DFT results

* ordered Ta0.25Nb0.75S2 [C2/m]: rVV10 lowest optical phonon at the zone centre (negative if imaginary) 86.66 cm⁻¹
* Al3Ca3Ge2Pd [P-62m]: r2SCAN volume 20.4 Å³/atom